Calculated properties

MnBeGeSiAs4 in I-4, #82; BLYP (remark: another spin order may be lower); total spin moment per formula unit 4.93 μB
Cs2InSbI6 in Fm-3m, #225; r²SCAN; total spin moment per formula unit 0.00 μB
K2NiP2 in Pnma, #62; r²SCAN; total spin moment per formula unit 0.00 μB
Fe2BiSbO8 in Immm, #71; GGA-PBEsol (remark: not the ground state); total spin moment per formula unit 4.75 μB